Crystal, Space group, Method, Result
Ag4Al3, P-1, r²SCAN, E_hull 29 meV atom⁻¹; E_coh per atom 3.20 eV atom⁻¹; DOS at EF 0.23 per eV per atom; bare Sommerfeld coefficient 3.78 mJ/(mol K²); density 7.43 g/cm3
Ir6CuGa5, Cmmm, r²SCAN, E_hull 0.0 meV atom⁻¹; E_coh per atom 5.47 eV atom⁻¹; DOS at EF 0.20 per eV per atom; bare Sommerfeld coefficient 5.6 mJ/(mol K²); density 15.9 g/cm3; formation energy with SOC -0.369 eV atom⁻¹
La2Ni15Rh2, R-3m, r²SCAN, E_hull 46 meV atom⁻¹; E_coh per atom 4.80 eV atom⁻¹; DOS at EF 0.96 per eV per atom; bare Sommerfeld coefficient 42.9 mJ/(mol K²); density 9.08 g/cm3
Nb2Ni4Zn3, P-3m1, r²SCAN, E_hull 83 meV atom⁻¹; E_coh per atom 4.16 eV atom⁻¹; DOS at EF 0.72 per eV per atom; bare Sommerfeld coefficient 15.21 mJ/(mol K²); density 8.74 g/cm3
TaNiCu2, Pmmn, r²SCAN, E_hull 83 meV atom⁻¹; E_coh per atom 5.16 eV atom⁻¹; DOS at EF 0.51 per eV per atom; bare Sommerfeld coefficient 4.84 mJ/(mol K²); density 11.98 g/cm3; formation energy with SOC -0.063 eV atom⁻¹
Fe2Al, C2/m, r²SCAN, E_hull 52 meV atom⁻¹; E_coh per atom 4.48 eV atom⁻¹; DOS at EF 0.48 per eV per atom; bare Sommerfeld coefficient 3.42 mJ/(mol K²); density 6.13 g/cm3
Y2Zr3Rh4, P2_1/c, r²SCAN, E_hull 15 meV atom⁻¹; E_coh per atom 6.02 eV atom⁻¹; DOS at EF 0.54 per eV per atom; bare Sommerfeld coefficient 11.43 mJ/(mol K²); density 7.84 g/cm3
La4SnSb2Te, I-4m2, r²SCAN+rVV10, E_hull 15 meV atom⁻¹; E_coh per atom 5.04 eV atom⁻¹; DOS at EF 0.16 per eV per atom; bare Sommerfeld coefficient 3.12 mJ/(mol K²); density 6.25 g/cm3; formation energy with SOC -1.480 eV atom⁻¹
CoAlIrO6, P-31c, r²SCAN+U, E_hull 122 meV atom⁻¹; DOS at EF 0.14 per eV per atom; bare Sommerfeld coefficient 2.97 mJ/(mol K²); density 6.91 g/cm3; formation energy with SOC -1.547 eV atom⁻¹
NbVCo6, R3m, r²SCAN, E_hull 52 meV atom⁻¹; E_coh per atom 4.95 eV atom⁻¹; DOS at EF 0.81 per eV per atom; bare Sommerfeld coefficient 15.20 mJ/(mol K²); density 9.02 g/cm3
ZnIn3, P4/mmm, r²SCAN, E_hull 75 meV atom⁻¹; E_coh per atom 2.10 eV atom⁻¹; DOS at EF 0.37 per eV per atom; bare Sommerfeld coefficient 3.44 mJ/(mol K²); density 7.31 g/cm3
CuAu8Al2, P-1, r²SCAN, E_hull 31 meV atom⁻¹; E_coh per atom 3.67 eV atom⁻¹; DOS at EF 0.26 per eV per atom; bare Sommerfeld coefficient 6.8 mJ/(mol K²); density 15.06 g/cm3; formation energy with SOC -0.182 eV atom⁻¹
Co8Si, I4/mmm, r²SCAN, E_hull 55 meV atom⁻¹; E_coh per atom 4.77 eV atom⁻¹; DOS at EF 0.65 per eV per atom; bare Sommerfeld coefficient 13.77 mJ/(mol K²); density 8.50 g/cm3
LaGaSi, Pmma, r²SCAN, E_hull 13 meV atom⁻¹; E_coh per atom 4.61 eV atom⁻¹; DOS at EF 0.24 per eV per atom; bare Sommerfeld coefficient 1.71 mJ/(mol K²); density 5.81 g/cm3
Ba3Ni2Zn4, C2/m, r²SCAN, E_hull 106 meV atom⁻¹; E_coh per atom 2.47 eV atom⁻¹; DOS at EF 0.69 per eV per atom; bare Sommerfeld coefficient 14.58 mJ/(mol K²); density 5.79 g/cm3
CuPd2Te2, Ibam, r²SCAN, E_hull 87 meV atom⁻¹; E_coh per atom 3.54 eV atom⁻¹; DOS at EF 0.56 per eV per atom; bare Sommerfeld coefficient 6.65 mJ/(mol K²); density 9.02 g/cm3; formation energy with SOC -0.201 eV atom⁻¹
LaCrAl11, C2/m, r²SCAN, E_hull 26 meV atom⁻¹; E_coh per atom 3.79 eV atom⁻¹; DOS at EF 0.41 per eV per atom; bare Sommerfeld coefficient 12.5 mJ/(mol K²); density 3.60 g/cm3
CoMnSe2, P-4m2, r²SCAN+rVV10, E_hull 111 meV atom⁻¹; E_coh per atom 3.97 eV atom⁻¹; DOS at EF 0.21 per eV per atom; bare Sommerfeld coefficient 1.96 mJ/(mol K²); density 5.15 g/cm3
YIr2Ge4, Pnma, r²SCAN, E_hull 10 meV atom⁻¹; E_coh per atom 5.45 eV atom⁻¹; DOS at EF 0.27 per eV per atom; bare Sommerfeld coefficient 4.41 mJ/(mol K²); density 10.52 g/cm3; formation energy with SOC -0.597 eV atom⁻¹
Ba8Pt5, Amm2, r²SCAN, E_hull 47 meV atom⁻¹; E_coh per atom 4.17 eV atom⁻¹; DOS at EF 0.45 per eV per atom; bare Sommerfeld coefficient 13.7 mJ/(mol K²); density 7.56 g/cm3; formation energy with SOC -0.675 eV atom⁻¹
Ca2GaSn2, C2/m, r²SCAN, E_hull 65 meV atom⁻¹; E_coh per atom 3.30 eV atom⁻¹; DOS at EF 0.36 per eV per atom; bare Sommerfeld coefficient 4.20 mJ/(mol K²); density 4.76 g/cm3; formation energy with SOC -0.594 eV atom⁻¹
Y3Al4Sn2, C2/m, r²SCAN, E_hull 83 meV atom⁻¹; E_coh per atom 4.21 eV atom⁻¹; DOS at EF 0.34 per eV per atom; bare Sommerfeld coefficient 7.11 mJ/(mol K²); density 4.86 g/cm3; formation energy with SOC -0.519 eV atom⁻¹
HfAuB, Cmcm, r²SCAN, E_hull 77 meV atom⁻¹; E_coh per atom 6.08 eV atom⁻¹; DOS at EF 0.22 per eV per atom; bare Sommerfeld coefficient 1.56 mJ/(mol K²); density 15.25 g/cm3; formation energy with SOC -0.771 eV atom⁻¹
MgMn2S4, I41/amd, r²SCAN, E_hull 61 meV atom⁻¹; E_coh per atom 3.93 eV atom⁻¹; DOS at EF 0.27 per eV per atom; bare Sommerfeld coefficient 4.41 mJ/(mol K²); density 3.23 g/cm3